Computed values

r²SCAN gives ZrRhAu2 in I4/mmm, No. 139 an energy above hull (E_hull) of 5 meV per atom, an energy of cohesion of 5.12 eV atom⁻¹, a Fermi-level density of states of 0.29 per eV per atom, a γ_band of 2.72 mJ/(mol K²), a ρ_calc of 14.37 g/cm³ and a formation energy E_f calculated with spin–orbit coupling (SOC) of -0.656 eV atom⁻¹.
PBEsol+DMFT gives TiAg in Pmma a Sommerfeld coefficient of 12.804 mJ/(mol K²).
r²SCAN+U gives Sr3LaFe4O12 in Im-3m, No. 229 an energy above hull (E_hull) of 0.0 meV per atom, a Fermi-level density of states of 0.12 per eV per atom, a γ_band of 5.6 mJ/(mol K²) and a ρ_calc of 5.85 g/cm³.
r²SCAN predicts that TiCo5Al4 in P4/mmm has an energy above hull (E_hull) of 51 meV per atom, an energy of cohesion of 4.78 eV atom⁻¹, a Fermi-level density of states of 0.25 per eV per atom, a γ_band of 5.9 mJ/(mol K²) and a ρ_calc of 6.35 g/cm³.
PBEsol+DMFT gives Cu2GaBiO6 in R3, No. 146 a Sommerfeld coefficient of 18.79 mJ/(mol K²).
PBEsol+DMFT predicts that TiLi in P4/nmm, No. 129 has a Sommerfeld coefficient of 5.330 mJ/(mol K²).
PBEsol+DMFT gives YNi2P2 in Fddd a Sommerfeld coefficient of 4.550 mJ/(mol K²).
r²SCAN+rVV10 predicts that amorphous (HfO2)0.89(Ta2O5)0.047(SiO2)0.063 (remark: a learned potential made the glass) has a phonon entropy at 300 K of 2.41 k_B per atom and an E_ZPE of 70.0 meV per atom.
PBEsol+DMFT predicts that Sr2NiO3Cl in P4/nmm, No. 129 has a Sommerfeld coefficient of 35.854 mJ/(mol K²).
r²SCAN gives Ba2Sn3Sb in Fmmm, No. 69 an energy above hull (E_hull) of 111 meV per atom, an energy of cohesion of 3.39 eV atom⁻¹, a Fermi-level density of states of 0.42 per eV per atom, a γ_band of 5.94 mJ/(mol K²), a ρ_calc of 5.67 g/cm³ and a formation energy E_f calculated with spin–orbit coupling (SOC) of -0.656 eV atom⁻¹.
r²SCAN+rVV10 predicts that Li2C6H4O8S2·2H2O in P-1, No. 2 has a heat capacity at constant volume (50 K) of 48 J/(mol K), a heat capacity at constant volume (100 K) of 123 J/(mol K), a heat capacity at constant volume (200 K) of 249 J/(mol K), a heat capacity at constant volume (298 K) of 339 J/(mol K), a heat capacity at constant volume (600 K) of 496 J/(mol K) and a heat capacity at constant volume (1000 K) of 582 J/(mol K).
PBEsol+DMFT gives LaPdAsF in P4/nmm a Sommerfeld coefficient of 10.376 mJ/(mol K²).
r²SCAN predicts that LaIr2Ge2 in P4/nmm, No. 129 has a 50 K vibrational entropy of 23.5 J/(mol K), a 100 K vibrational entropy of 70.0 J/(mol K), a 200 K vibrational entropy of 141.0 J/(mol K), a 298 K vibrational entropy of 187.5 J/(mol K), a 600 K vibrational entropy of 272.5 J/(mol K) and a 1000 K vibrational entropy of 336.0 J/(mol K).
r²SCAN gives Ni4Au3 in I4/mmm, No. 139 an energy above hull (E_hull) of 103 meV per atom, an energy of cohesion of 4.02 eV atom⁻¹, a Fermi-level density of states of 0.75 per eV per atom, a γ_band of 12.32 mJ/(mol K²), a ρ_calc of 14.41 g/cm³ and a formation energy E_f calculated with spin–orbit coupling (SOC) of 0.090 eV atom⁻¹.
r²SCAN gives Zr4Ga5Al in P4/m, No. 83 an energy above hull (E_hull) of 91 meV per atom, an energy of cohesion of 4.65 eV atom⁻¹, a Fermi-level density of states of 0.49 per eV per atom, a γ_band of 11.7 mJ/(mol K²) and a ρ_calc of 6.68 g/cm³.
r²SCAN predicts that La2Zr2O7 in Fd-3m has a 50 K vibrational entropy of 19 J/(mol K), a 100 K vibrational entropy of 66 J/(mol K), a 200 K vibrational entropy of 165 J/(mol K), a 298 K vibrational entropy of 246 J/(mol K), a 600 K vibrational entropy of 417 J/(mol K) and a 1000 K vibrational entropy of 551 J/(mol K).
r²SCAN+rVV10, harmonic, at constant volume gives Rb2In2As2O in C2/m, No. 12 a harmonic heat capacity CV at 298 K (r2SCAN) of 165.2 J/(mol K).
r²SCAN gives YScPd2 in P4/mmm, No. 123 an energy above hull (E_hull) of 48 meV per atom, an energy of cohesion of 4.95 eV atom⁻¹, a Fermi-level density of states of 0.61 per eV per atom, a γ_band of 5.76 mJ/(mol K²) and a ρ_calc of 7.32 g/cm³.
r²SCAN gives Ca2Pd5Zn2Bi in P4/mbm, No. 127 an energy above hull (E_hull) of 48 meV per atom, an energy of cohesion of 3.64 eV atom⁻¹, a Fermi-level density of states of 0.21 per eV per atom, a γ_band of 5.0 mJ/(mol K²), a ρ_calc of 8.57 g/cm³ and a formation energy E_f calculated with spin–orbit coupling (SOC) of -0.632 eV atom⁻¹.
r²SCAN predicts that La2Rh7 in P6_3/mmc, No. 194 has an energy above hull (E_hull) of 9 meV per atom, an energy of cohesion of 5.59 eV atom⁻¹, a Fermi-level density of states of 0.96 per eV per atom, a γ_band of 20.34 mJ/(mol K²) and a ρ_calc of 10.34 g/cm³.
r²SCAN gives LiCdBO3 in P-1 a 50 K vibrational entropy of 9.0 J/(mol K), a 100 K vibrational entropy of 28.2 J/(mol K), a 200 K vibrational entropy of 69.0 J/(mol K), a 298 K vibrational entropy of 104.4 J/(mol K), a 600 K vibrational entropy of 184.8 J/(mol K) and a 1000 K vibrational entropy of 254.4 J/(mol K).
PBEsol+DMFT predicts that Ru2Si3 in P-3m1, No. 164 has a Sommerfeld coefficient of 7.395 mJ/(mol K²).
r²SCAN predicts that ScRhPo in F-43m, No. 216 has an energy above hull (E_hull) of 0.0 meV per atom, an energy of cohesion of 4.82 eV atom⁻¹, a Fermi-level density of states of 0.015 per eV per atom, a γ_band of 0.12 mJ/(mol K²), a ρ_calc of 8.95 g/cm³ and a formation energy E_f calculated with spin–orbit coupling (SOC) of -0.840 eV atom⁻¹.
r²SCAN+U predicts that MnSc2VO6 in P1, No. 1 has a 50 K vibrational entropy of 6 J/(mol K), a 100 K vibrational entropy of 32 J/(mol K), a 200 K vibrational entropy of 105 J/(mol K), a 298 K vibrational entropy of 174 J/(mol K), a 600 K vibrational entropy of 324 J/(mol K) and a 1000 K vibrational entropy of 446 J/(mol K).